r2SCAN+U gives Mn2IF3 [C2] a largest atomic moment of 4.03 μB, a magnetisation of 0.00 T and a lead of parallel spins over the best other order of -27 meV per magnetic atom.
r2SCAN+rVV10 gives Fr2InBr5 [I4mm] a field gradient Vzz (Fr) of 8.12 ×10²¹ V/m², a field gradient's asymmetry (Fr) of 0.50, a field gradient Vzz (In) of 4.65 ×10²¹ V/m², a field gradient's asymmetry (In) of 0.00, a quadrupole coupling size (In) of 86.9 MHz and a highest NQR line (In) of 14.5 MHz.
HSE06 hybrid DFT predicts that TiNbWAl [P4mm] (at 5 GPa) has a volume of 15.9 Å³/atom.
r2SCAN+U gives BaLaBiCuO5 [P4mm] a field gradient Vzz (Cu) of -14.0 ×10²¹ V/m², a field gradient's asymmetry (Cu) of 0.00, a quadrupole coupling size (Cu) of 74.3 MHz and a highest NQR line (Cu) of 37.1 MHz.
r2SCAN+U gives an Y2AlCrO6(10-1) slab [P21/c] (terminated by 2 O, with O beneath) an empty surface states below conduction bottom of 1.24 eV and a tensile surface stress averaged over directions of 2.0 N/m.
r2SCAN+U predicts that dicalcium ferrite (Ca2Fe2O5) [Pnma] (T/K = 600) has a lattice thermal conductivity of 2.2 W/(m K), an isotopically pure lattice thermal conductivity of 2.2 W/(m K), a lattice thermal conductivity in 100 nm grains of 2.0 W/(m K), a lattice thermal diffusivity of 0.71 mm²/s, an isochoric heat capacity of 3.13 MJ/(m³ K) and a heat capacity weighted anharmonic linewidth percent of frequency of 7.6.
r2SCAN meta-GGA predicts that ScZr14Nb [Amm2] has a nearest neighbours (Zr–Nb) of 2.97 Å, a nearest neighbours (Zr–Zr) of 3.03 Å and a nearest neighbours (Sc–Zr) of 3.14 Å.
r2SCAN+rVV10 with HSE06 band edges predicts that the W0.75Mo0.25Te2/MoTe2 vdW heterojunction (remark: this method failed a lab check: barrier for holes) has a hole barrier from the lower sheet into the upper of -0.270 eV.
r2SCAN meta-GGA gives NbNiAuAl [P4mm] a nearest neighbours (Ni–Al) of 2.43 Å, a nearest neighbours (Nb–Ni) of 2.70 Å and a nearest neighbours (Au–Al) of 2.74 Å.
HSE06 hybrid DFT predicts that SrGeBr [R-3m] has a calculated band gap of 0.21 eV.
DFT-LDA gives PbSnZn2Te4 [P3m1] a volume of 33.2 Å³/atom.
r2SCAN meta-GGA predicts that Ba2Ag6InAl [C2/m] has an elastic constant (C44) of 29.9 GPa, an elastic constant (C55) of 16.1 GPa, an elastic constant (C66) of 26.4 GPa, an elastic constant (C15) of 5.0 GPa, an elastic constant (C25) of -8.0 GPa and an elastic constant (C35) of 3.5 GPa.